Simulation summary

AuAlS$_2$ [R-3m, no. 166], 300 K / DFT-r2SCAN / grain-interior phonon thermal conductivity parallel to a at 100 nm grain size 9.2 W m⁻¹ K⁻¹ / lattice thermal conductivity κ$_L$ of an individual 100 nm crystallite along the b axis 9.2 W m⁻¹ K⁻¹ / κ$_L$ along c in a single 100 nm grain 9.6 W m⁻¹ K⁻¹
TlSrFCl$_2$ [P2$_1$/m, no. 11], fixed TlCdFCl$_2$ cell / r²SCAN+rVV10 / softest optical mode frequency at q = 0 (negative if unstable) 31.07 cm^-1
quaternary Heusler MnCoNiSn / SCAN (remark: doubtful: it includes the strain energy of another functional's geometry) / formation energy from the elements -0.28 eV per atom
BaCu$_2$O$_2$ [I4$_1$/amd, no. 141] / DFT-r2SCAN / hull distance 0.0 meV/atom / cohesive energy 4.60 eV per atom / density ρ 5.98 g/cm³
Ti$_4$NbC$_3$N$_2$ [R-3m, no. 166] / DFT-r2SCAN / mean Bader charge on titanium atoms 1.84 e / mean Bader charge on niobium atoms 1.81 e / mean Bader charge on carbon atoms -1.88 e / mean Bader charge on nitrogen atoms -1.76 e
CrSe2 [P63/mmc], at 300 K / r²SCAN+rVV10 / frequency at 50% cumulative lattice thermal conductivity 65 cm^-1 / frequency at 90% cumulative lattice thermal conductivity 114 cm^-1
Ni (001)/Y$_2$SiO$_5$ (−111) (X2 oxyorthosilicate type) / r²SCAN+rVV10 (remark: this method failed a lab check: a work of adhesion's change between two substrates) / work of separation 1.43 J/m² / work of adhesion (lesser of the work of separation and twice the metal surface energy) 1.43 J/m² / angle of contact 121 degrees
LaTa3O9 [P21/m] / DFT-r2SCAN / valence-band separation E$_{v1}$ − E$_{v2}$ 0.00 eV